First-principles data

| compound | symmetry | theory | isochoric heat capacity (50 K) [J/(mol K)] | isochoric heat capacity (100 K) [J/(mol K)] | isochoric heat capacity (200 K) [J/(mol K)] | isochoric heat capacity (298 K) [J/(mol K)] | isochoric heat capacity (600 K) [J/(mol K)] | isochoric heat capacity (1000 K) [J/(mol K)] | measured |
|---|---|---|---|---|---|---|---|---|---|
| chromium hafnium selenide (CrHf₃Se₈) | R3̄m | r2SCAN+rVV10 | 103 | 209 | 271 | 286 | 296 | 298 | - |
| barium iron indium oxide (Ba₂FeInO₅) | Imma | r2SCAN+U | 46.8 | 105.3 | 163.8 | 189.0 | 214.2 | 220.5 | - |
| antipolar orthorhombic zirconium dioxide (ZrO2) | - | r²SCAN | 5.1 | 19.5 | 43.5 | 56.4 | 69.3 | 72.6 | ZrO2 (baddeleyite, P21/c): heat capacity = 56.23 J/(mol K) (298 K) |
| Mg₃Se₂S | Cc | r2SCAN+rVV10 | 36.0 | 76.8 | 120.6 | 135.0 | 145.8 | 148.2 | - |
| GeRuTe | P2₁/c | r²SCAN | 17.1 | 45.3 | 65.1 | 70.2 | 73.5 | 74.4 | - |
| chromium tin oxide (CrSnO₂) | P6₃/mmc | r2SCAN+U | 14.8 | 33.6 | 64.0 | 79.6 | 94.0 | 97.6 | - |
| Pt-Al compound Pt₂Al | Pnma | r²SCAN | 26.7 | 48.3 | 65.1 | 69.9 | 73.5 | 74.4 | - |
| BaLaCuO₂(BO₃) | P4bm | r²SCAN | 36.0 | 87.3 | 144.0 | 171.0 | 204.3 | 216.0 | - |
| BaMoO₄ (barium molybdate) | I4₁/amd | r²SCAN | 36.6 | 69.0 | 100.2 | 115.8 | 137.4 | 144.6 | BaMoO4 (I41/a): heat capacity = 114.7 J/(mol K) (298 K) |
| D022 HfGa3 | I4/mmm | r²SCAN | 34.4 | 70.8 | 90.8 | 95.6 | 98.8 | 99.2 | - |
| yttrium indium hafnium selenide (Y₃In₃HfSe₈) | R3̄m | r2SCAN+rVV10 | 172 | 290 | 350 | 363 | 370 | 374 | - |
| calcium cobalt fluoride (CaCo₂F₆) | P3̄1m | r2SCAN+U | 33.3 | 92.7 | 165.6 | 193.5 | 216.0 | 221.4 | - |
| LaOTeSe₂ | P4/nmm | r²SCAN | 47.0 | 83.0 | 108.5 | 116.5 | 122.5 | 124.0 | - |
| BiGeF₇ | P2₁ | r²SCAN | 44.1 | 95.4 | 158.4 | 186.3 | 213.3 | 220.5 | - |
| EuBi₂O₄Br | P4/mmm | r²SCAN | 52.8 | 97.6 | 149.6 | 172.8 | 192.0 | 196.8 | - |
| cobalt gallium rhodium oxide (CoGaRhO₄) | P4₁22 | r2SCAN+U | 12.6 | 44.1 | 98.7 | 129.5 | 161.0 | 169.4 | - |